Calculated properties

LiPu4Tl5 in P4/mmm; r²SCAN; unit-cell volume (Z = 1) 259.5 Å³
Au2InGaS4 in I-4; GGA-PBEsol; cell volume V 354.3 Å³; number of formula units Z 2
ordered Mg0.5Zn0.5O in P3m1; MACE-MPA-0 (machine-learned potential); volume of the conventional unit cell (4 atoms) 49.04 Å³
Er3TlS in Pnma; r²SCAN; unit cell volume (Z = 4) 499.2 Å³; volume per atom 24.96 Å³
NbVO2Cl4 in P1; r²SCAN; volume of the unit cell (Z = 1) 164.3 Å³; volume per atom 20.54 Å³
ZnIn6SnN8 in P3m1; GFN1-xTB (tight binding); unit cell volume (Z = 1) 258.7 Å³; volume per atom 16.17 Å³
TiTaRuAl in Pmmm; GGA-PBEsol; unit cell volume 60.77 Å³; number of atoms in the cell 4; volume per atom 15.19 Å³
Zr8Au4Zn3Hg in Immm; r²SCAN; volume of the conventional unit cell 616.8 Å³; number of formula units Z 2; volume per atom 19.28 Å³
D4-ordered AgSbTe2; GGA-PBEsol; unit-cell volume 1728 Å³; number of atoms in the cell 64; volume per atom 27.00 Å³
Rh6Pt in C2/m; HSE; cell volume (14 atoms) 192.1 Å³
3C-GaP; GGA-PBEsol; unit cell volume 161.3 Å³; number of formula units Z 4
PbHfN2 in P4/nmm; r²SCAN; unit cell volume 128.4 Å³; number of atoms in the cell 8
ZrTi2N3 in Immm; r²SCAN; conventional cell volume 125.4 Å³; number of atoms in the cell 12
Ba2GdUO6 in Fm-3m; r²SCAN; cell volume (40 atoms) 682.8 Å³
CaTaVIr2 in I-4m2; r²SCAN; unit cell volume 194.0 Å³; number of atoms in the cell 10
CuAu2GeTe4 in I-4; r2SCAN+rVV10; unit cell volume 452.3 Å³; number of atoms in the cell 16; volume per atom 28.27 Å³